DFT results

compound	space group	theory	result
Bi17 O34 W3	P1	r2SCAN+U	electron effective mass m* along a direction tilted 11° from the reciprocal axis a* 2.6 m₀; electron effective mass me* at 12° to [011] 4.7 m₀; electron effective mass me* at 12° to [01−1] 17 m₀
Br6 Mg1 Sc2	C2/m	r2SCAN+rVV10	effective mass of electrons along the crystallographic b axis 0.93 m₀
K2OsO2Cl4	I4/mmm	DFT-r2SCAN	electron mass m* in the basal (ab) plane 10 m₀; electron m* (∥ c) 8.1 m₀
Ca2 Mg1 P2	Cmc21	DFT-r2SCAN	electron mass parallel to the a-axis 0.19 m₀; electron m* (∥ c) 0.98 m₀; effective mass of electrons along the crystallographic b axis 1.1 m₀
O8 Sb1 Sn2 Tl1	Cmmm	DFT-r2SCAN	electron m* (∥ c) 0.17 m₀; effective mass of electrons along the crystallographic b axis 0.19 m₀; electron mass parallel to the a-axis 0.20 m₀
Mn2 Se4 Sn1	Pnma	r2SCAN+rVV10	effective mass of electrons along the crystallographic b axis 0.64 m₀; electron m* (∥ c) 1.1 m₀; electron mass parallel to the a-axis 2.9 m₀
C11H7O3Re	P-1	r2SCAN+rVV10	effective mass mn* for electrons 4° away from the a axis 5.8 m₀; effective mass of electrons (5° from the normal to the a–c plane) 7.5 m₀; electron effective mass in a direction tilted 4 degrees from the perpendicular to the ab plane 36 m₀
K4NaCuO2S	P4/mmm	r2SCAN+rVV10	electron mass m* in the basal (ab) plane 0.88 m₀; electron m* (∥ c) 0.49 m₀
O8 Rb3 Sm1 V2	P-3m1	DFT-r2SCAN	electron mass m* in the basal (ab) plane 1.2 m₀; electron m* (∥ c) 3.1 m₀
Ba1 I1 Ni1 O6	P312	DFT-r2SCAN	electron mass m* in the basal (ab) plane 3.9 m₀; electron m* (∥ c) 7.8 m₀
CsLiFeCl4	P-1	r2SCAN+U+rVV10	electron mass parallel to the a-axis 7.8 m₀
F2 Ge2 O3	P-1	DFT-r2SCAN	electron effective mass me* at 15° to [110] 0.33 m₀; electron effective mass me* at 14° to [101] 0.37 m₀; electron effective mass me* at 18° to [011] 0.39 m₀
Ag2 Ba1 F8	I-4	DFT-r2SCAN	electron mass m* in the basal (ab) plane 11 m₀; electron m* (∥ c) 49 m₀
Ba2PuO3	Cmc21	DFT-r2SCAN	electron m* (∥ c) 1.4 m₀; effective mass of electrons along the crystallographic b axis 6.1 m₀; electron mass parallel to the a-axis 7.3 m₀
CsBC4N4	I41/a	DFT-r2SCAN	electron mass m* in the basal (ab) plane 11 m₀
Mg2 O1 Se1	Pmmn	DFT-r2SCAN	effective mass of electrons along the crystallographic b axis 0.21 m₀; electron mass parallel to the a-axis 0.26 m₀; electron m* (∥ c) 0.40 m₀